Simulation summary

DFT-r2SCAN predicts that SrTi3Ag5 (Pmma) has a cell volume V of 728.3 Å³ and a number of atoms in the cell of 36. MACE-MPA-0 (machine-learned potential) gives N3PRu2 (Pm) a volume of the conventional unit cell (6 atoms) of 64.52 Å³ and a volume per atom of 10.75 Å³. DFT-PBEsol gives MgO (Pm-3m) a volume of the unit cell of 18.26 Å³, a number of atoms in the cell of 2 and a volume per atom of 9.132 Å³. r²SCAN+rVV10 gives RhS4V (C2/m) a volume of the conventional unit cell of 478.8 Å³, a number of atoms in the cell of 24 and a volume per atom of 19.95 Å³. PET-OMAD-S (machine-learned potential) predicts that Ga4Se7Sn (Pc) has a unit cell volume (Z = 2) of 629.2 Å³ and a volume per atom of 26.22 Å³. DFT-r2SCAN predicts that AsIn2N (P-4m2) has a volume of the conventional unit cell (Z = 1) of 85.40 Å³. PET-OMat-S (machine-learned potential) gives AlAs6In7Sb2 (Pm) a conventional cell volume of 487.7 Å³, a number of formula units Z of 1 and a volume per atom of 30.48 Å³. DFT-PBE predicts that NbO4Ti (Cmmm) has a unit cell volume of 136.2 Å³, a number of formula units Z of 2 and a volume per atom of 11.35 Å³. HSE06+D3 predicts that β-GaSe (P63/mmc) has a unit cell volume of 189.4 Å³ and a number of formula units Z of 4. DFT-PBEsol predicts that CoMnPt6 (P4mm) has a unit cell volume (Z = 1) of 114.4 Å³. DFT-PBEsol gives Al2O6ScY (P-3m1) a unit cell volume of 110.1 Å³ and a number of atoms in the cell of 10. DFT-r2SCAN predicts that BiInSn (F-43m) has a volume of the conventional unit cell (Z = 4) of 403.9 Å³. PBE+D3(BJ) predicts that MoS8Ta4 (P-3m1) has a unit cell volume (Z = 1) of 223.6 Å³. DFT-HSE06 gives Ba2O (Ibam) a unit cell volume (Z = 4) of 602.5 Å³. r²SCAN+U gives CrMgO4Si (Imma) a unit cell volume of 278.6 Å³ and a number of formula units Z of 4. DFT (LDA) predicts that ordered Ba0.5Ca0.5Te (P4/mmm) has a unit cell volume (4 atoms) of 144.8 Å³. DFT-PBEsol gives SnGe (P63/mmc) a volume of the conventional unit cell of 94.89 Å³, a number of formula units Z of 2 and a volume per atom of 23.72 Å³. WC gives K2Te (Fm-3m) a unit-cell volume of 535.2 Å³ and a number of formula units Z of 4. PET-OMAD-S (machine-learned potential) gives MgPd6Zn5 (Cmmm) a unit cell volume of 335.0 Å³, a number of atoms in the cell of 24 and a volume per atom of 13.96 Å³. DFT-PBEsol predicts that ordered Mg0.5Zn0.5O (P-3m1) has a volume of the unit cell of 114.6 Å³, a number of atoms in the cell of 12 and a volume per atom of 9.548 Å³. TM predicts that zinc-blende gallium mononitride (F-43m) has a cell volume V (Z = 4) of 91.82 Å³ and a volume per atom of 11.48 Å³. DFT-r2SCAN gives rock-salt vanadium(IV) carbide (Fm-3m) a unit cell volume of 71.79 Å³ and a number of atoms in the cell of 8. r²SCAN+D3(BJ) predicts that C4H10N4Se2 (P21/c) has a unit cell volume (Z = 2) of 417.2 Å³ and a volume per atom of 10.43 Å³. PET-OMat-S (machine-learned potential) gives LiH (Fm-3m) a unit cell volume of 63.83 Å³ and a number of atoms in the cell of 8.